Simulation summary

compound & space group & system & method & remark & result \\
\hline
β-Y5Mg24 & - & Va_Y (q = 0) center, Wyckoff position 8c at (0.19, 0.19, 0.19), Y-rich limit & r²SCAN & - & formation energy 1.74 eV \\
Hg2 Mg1 S3 & Cmc21, orthorhombic & S_Hg center, growth conditions most conducive to defect formation & r2SCAN+rVV10 with HSE06 band edges & further charges may be stable & formation energy with Fermi level at valence band top (charge +3) 0.75 eV; formation energy with Fermi level at valence band top (charge +2) 0.52 eV; formation energy with Fermi level at valence band top (charge +1) 1.14 eV; formation energy with Fermi level at valence band top (charge 0) 1.83 eV; formation energy with Fermi level at valence band top (charge -1) 3.18 eV; formation energy with Fermi level at valence band top (charge -2) 4.36 eV \\
Li1 Ni4 Pa1 & F-43m, cubic & - & r²SCAN & - & colour CIELAB (L*) 79; colour CIELAB (a*) 1; colour CIELAB (b*) -2; colour CIELAB (C*) 2 \\
Au4Zn5Al & C2/m & - & r²SCAN & - & bulk modulus 121 GPa \\
Fe1 Ga2 Ni5 & I4/mmm, tetragonal & - & PET-OMat-S (machine-learned potential) & - & shear modulus (Hill average) 66.93 GPa; Young's modulus (Hill average) 175.7 GPa; highest zone-centre vibration of the computed cell 289.9 cm⁻¹; Poisson's ratio (Hill average) 0.312; longitudinal speed of sound in a polycrystal 5.296 km/s; transverse speed of sound in a polycrystal 2.766 km/s \\
Ag1 Ga5 Te8 & C2, monoclinic & - & r2SCAN + SOC & The undoped crystal's own electrons and holes change the coefficient by 10 μV/K or more up to 10¹⁸ per cm³ at 300 K, up to 10¹⁹ at 600 K and up to 10²⁰ at 900 K, and the second set's often at heavier doping and lower temperature too. Those values, of which some even have their sign reversed, hang on the gap, and on giving electrons and holes the same relaxation time. r2SCAN usually makes a gap too narrow. HSE06 gives these bands a gap of 0.56 eV & undoped conductivity over relaxation time (third, 300 K) 0.012 ×10¹⁸ per Ω m s; undoped conductivity over relaxation time (third, 600 K) 0.29 ×10¹⁸ per Ω m s; undoped conductivity over relaxation time (third, 900 K) 1.2 ×10¹⁸ per Ω m s \\
cubic YIr2(111) grown on monoclinic SrAl4O7(100) & - & - & r2SCAN+rVV10 & this method failed a lab check: work of separation & work of separation 2.00 J/m² \\
Ra2PoO5 & C2/c & - & r²SCAN & - & computed least direct gap with spin-orbit coupling 1.56 eV \\